compound  space group  system  functional  remark  result
AgAuP3  C2/m  -  r²SCAN shifted to the HSE06 gap  -  refractive index at long wavelengths 3.55; electronic permittivity 12.6; refractive index at 589 nm 4.52; birefringence at long wavelengths 0.325; birefringence at 589 nm 1.131; onset of direct absorption at 1 per μm 1.45 eV
CdRu2P  Cmcm  -  r²SCAN  -  density 9.389 g/cm³; mean distance to the nearest neighbour 2.440 Å; lattice constant a 3.073 Å; lattice constant b 13.19 Å; lattice constant c 6.030 Å; mean distance from Cd to its 13 nearest neighbours 2.992 Å
Mn3CrO6  R-3  -  r²SCAN+U  without LO-TO splitting  top optical phonon 657 cm⁻¹
zirconium(IV) oxide (ZrO2)  P4_2/nmc  Co_Zr defect  r²SCAN with HSE06 band edges  further charges may be stable  zero phonon line (electron capture at charge -1) 3.21 eV; relaxation energy (electron capture at charge -1) 0.99 eV; mean phonon energy (electron capture at charge -1) 59 meV; lower bound on the Huang Rhys factor (electron capture at charge -1) 16.8; classical barrier to nonradiative capture (electron capture at charge -1) 1.24 eV; emission peak if radiative (electron capture at charge -1) 2.22 eV
GdThAu2  Pmn2_1  -  r²SCAN  -  electrons per atom (filled shells, Gd 5d) 2.1; band centre from the Fermi level (filled shells, Gd 5d) -2.33 eV; electrons per atom (filled shells, Gd 4f) 7.0; band centre from the Fermi level (filled shells, Gd 4f) -5.73 eV; electrons per atom (filled shells, Th 6d) 3.0; band centre from the Fermi level (filled shells, Th 6d) -2.43 eV
Hg2SeO2F2  P2/c  -  r²SCAN+rVV10  -  field gradient Vzz (Se) -41.4 ×10²¹ V/m²; field gradient's asymmetry (Se) 0.78; field gradient Vzz (O) 14.4 ×10²¹ V/m²; field gradient's asymmetry (O) 0.62; quadrupole coupling size (O) 8.92 MHz; highest NQR line (O) 2.51 MHz
B1 MgO (100)/cubic Ge (100) junction  -  -  r²SCAN+rVV10  -  shortest distance across 3.11 Å; interface dipole -0.23 eV
Zr2ON2  Cc  -  r²SCAN  -  distance to the next valence band 0.33 eV